Simulation summary

[evGW0@r2SCAN] C2F4S2 [#14]: computed smallest direct gap = 6.689 eV